[r²SCAN] Mg2HfZr in P21/m: Hf-site V_zz = 15.8 ×10²¹ V/m², η_Q(Hf) = 0.09, Hf quadrupolar coupling constant C_Q (absolute value) = 1288 MHz, highest nuclear quadrupole resonance frequency of hafnium = 276 MHz, Zr-site V_zz = 6.79 ×10²¹ V/m², η_Q(Zr) = 0.36
[r²SCAN+rVV10] double perovskite Sr2FeReO6 in No. 87, substitutional K impurity at the Sr site (K_Sr), 1 out of 6 (remark: doubtful): D(E) averaged from about 0.4 eV below to about 0.4 eV above E_F = 0.215 states/eV per atom, spin polarization around the Fermi energy = -98.09 %, total spin moment per cell = 10 μB, maximum local spin moment = 3.852 μB